DFT results

We ran r²SCAN on BaGaSn3 (I4mm) and found that its intraband plasma frequency is 5.64 eV, its rms Fermi velocity ⟨v_F²⟩^(1/2) is 10.1 ×10⁵ m/s, its ρλ is 17.0 ×10⁻¹⁶ Ω m², its lowest plasma frequency ω_p is 1.62 eV, its ħω_p (max) is 6.82 eV and its best-axis ρλ is 11.8 ×10⁻¹⁶ Ω m².
We ran r²SCAN on tetragonal calcium copper nitride (Ca₂CuN₂) (I4/mmm) and found that its intraband plasma frequency is 1.89 eV, its rms Fermi velocity ⟨v_F²⟩^(1/2) is 1.83 ×10⁵ m/s, its ρλ is 32.1 ×10⁻¹⁶ Ω m², its lowest plasma frequency ω_p is 1.83 eV, its ħω_p (max) is 1.92 eV and its best-axis ρλ is 32.1 ×10⁻¹⁶ Ω m².